compound & symmetry & system & theory & result \\
\hline
Ga₂GeTe₄ & I4̄ & - & r²SCAN and r²SCAN+rVV10 & low-frequency dielectric constant 16 \\
ordered Na₁.₅Li₀.₅TcO₃ & C2/m & - & DFT (r2SCAN) & ΔHf -1.9 eV atom⁻¹ \\
AlPt₄Y₂Si₃ & P4̄m2 & - & DFT (r2SCAN) & incompressibility 161 GPa \\
SbTe₅ & P2/m & (001) in-plane biaxial strain of +2% & DFT (r2SCAN) & V/N 34 Å³/atom \\
Bi₂P₄O₁₃ & C2/c & - & DFT (r2SCAN) & frequency of the highest phonon mode 1269 1/cm; phonon band center 492 1/cm; Debye temperature from the mean phonon frequency 944 K; max. phononic bandgap width 150 1/cm; zero-point energy 91.5 meV atom⁻¹; gravimetric heat capacity at constant volume (298 K) 0.412 J/(g K) \\
AlSb & P6₃/mmc & (0001) in-plane biaxial strain of -1% & DFT-PBEsol & strain perpendicular to the (0001) plane 1.514 % \\
Pd₄Sr₃Sb₄ & Pmmm & - & r²SCAN+rVV10 & density of states at the Fermi energy including spin-orbit interaction 0.29 per eV per atom \\
Sn₂AsSe & I4₁/amd & - & r²SCAN+rVV10 & V/N 25 Å³/atom \\
RhMnBaO₆ & P312 & - & DFT (r2SCAN) & rms displacement of O along c at 298 K 0.107 Å; u_rms of O perpendicular to c at 298 K 0.094 Å \\
Hf15In4Al & P4/mmm & - & DFT (r2SCAN) & interband ε2 at 0.5 eV 57; interband ε2 at 0.75 eV 56; interband ε2 at 1 eV 56; interband ε2 at 1.25 eV 43; interband ε2 at 1.5 eV 31; interband ε2 at 2 eV 22 \\
Y2Pd6Sn & P-3m1 & - & DFT (r2SCAN) & principal EFG component Vzz at the Y site 1.82 ×10²¹ V/m²; (Vxx − Vyy)/Vzz at the Y site 0.00; principal EFG component Vzz at the Pd site -7.92 ×10²¹ V/m²; (Vxx − Vyy)/Vzz at the Pd site 0.39; magnitude of the Pd quadrupole coupling constant 126 MHz; highest NQR transition frequency for Pd 36.8 MHz \\
ordered Bi₂Te₀.₅Se₂.₅ & P3̄m1 & - & r²SCAN+rVV10 & crystallographic density Dx 7.39 g/cm3; E_hull (compound itself excluded from the hull) 27 meV atom⁻¹; cohesive energy 3.01 eV atom⁻¹ \\
RhHfSi & Pnma & neutral Hf vacancy (VHf), 24-atom host supercell & DFT-PBEsol & average DOS within approximately ±0.4 eV of the Fermi level 0.602 states/eV per atom \\
Sr₂CuAs₂O₈ & C2/m & - & DFT (r2SCAN) & square root of the per-axis mean-square displacement (MSD) of Sr at 298 K 0.101 Å; square root of the per-axis mean-square displacement (MSD) of Cu at 298 K 0.088 Å; square root of the per-axis mean-square displacement (MSD) of As at 298 K 0.086 Å; square root of the per-axis mean-square displacement (MSD) of O at 298 K 0.117 Å \\
C₁₂H₁₂O₂S & P1 & - & r²SCAN+rVV10 & electron effective mass at 16° from the b axis 3.3 mₑ; electron mass in a direction 17° away from the perpendicular to the b–c plane 5.8 mₑ \\
AgIn3As2Te2 & P-4m2 & - & PET-OMat-S (machine-learned potential) & stiffness matrix element C44 24.29 GPa; Poisson's ratio from the Hill-averaged bulk and shear moduli 0.308; longitudinal wave velocity of the polycrystalline aggregate 3.451 km/s; polycrystalline transverse sound velocity 1.818 km/s; Debye temperature ΘD from the average sound velocity 190.2 K \\